DFT results

r2SCAN meta-GGA predicts that As4CrLa2Pt3 in P-4m2 has a hull distance of 103 meV atom⁻¹, an E_coh per atom of 4.97 eV atom⁻¹, a density of states at the Fermi energy of 0.32 per eV per atom, a bare electronic specific heat coefficient γ of 7.6 mJ/(mol K²), a density of 10.15 g/cm3 and a SOC-corrected formation energy of -0.969 eV atom⁻¹.
r2SCAN meta-GGA predicts that Si2Y3Zn4 in C2/m has a hull distance of 12 meV atom⁻¹, an E_coh per atom of 3.69 eV atom⁻¹, a density of states at the Fermi energy of 0.40 per eV per atom, a bare electronic specific heat coefficient γ of 8.46 mJ/(mol K²) and a density of 5.51 g/cm3.